According to r²SCAN+rVV10, PaCaCl6 (R-3) has a number of 6d electrons per protactinium atom in filled states of 2.1, a number of 5f electrons per protactinium atom in filled states of 1.8, a normalized first moment of the occupied Pa 5f projected density of states about the VBM of -1.58 eV, a number of 3p electrons per chlorine atom in filled states of 5.4 and a normalized first moment of the occupied Cl 3p projected density of states about the VBM of -4.01 eV.
According to r2SCAN meta-GGA, Ti4TaBi2 (I4/mcm) has a number of 6p electrons per bismuth atom in filled states of 3.8 and a centroid of the occupied Bi 6p PDOS (E_F = 0) of -2.74 eV.
At the r2SCAN meta-GGA level, SnRh2LaP (P4/nmm) shows a number of 5s electrons per tin atom in filled states of 1.3, a centroid of the occupied Sn 5s PDOS (E_F = 0) of -7.86 eV, a number of 5p electrons per tin atom in filled states of 2.6, a centroid of the occupied Sn 5p PDOS (E_F = 0) of -2.91 eV, a number of 3p electrons per phosphorus atom in filled states of 3.5 and a centroid of the occupied P 3p PDOS (E_F = 0) of -4.04 eV.
At the r2SCAN meta-GGA level, PuLi5Se4 (Immm) shows a number of 6d electrons per plutonium atom in filled states of 2.2, a number of 5f electrons per plutonium atom in filled states of 5.3, a normalized first moment of the occupied Pu 5f projected density of states about the VBM of -0.50 eV, a number of 4p electrons per selenium atom in filled states of 5.0 and a normalized first moment of the occupied Se 4p projected density of states about the VBM of -2.46 eV.